First-principles data

Within the study of adsorption in HSE06 (starting from r²SCAN's structures), the KHf₃TaC₃S₂(0001) surface (R3m) (remark: on one of two sides that nearly tie) is found to have an Ead of O using HSE06 of 2.05 eV.